Computed values

HSE06 + spin-orbit coupling run on BaAsF in Cmcm, holes finished: Seebeck coefficient S at T = 300 K and doping concentration 1e+18 cm⁻³ = -1 μV/K, Seebeck coefficient S at T = 300 K and doping concentration 1e+19 cm⁻³ = -1 μV/K, Seebeck coefficient S at T = 300 K and doping concentration 1e+20 cm⁻³ = 4 μV/K, Seebeck coefficient S at T = 300 K and doping concentration 1e+21 cm⁻³ = 6 μV/K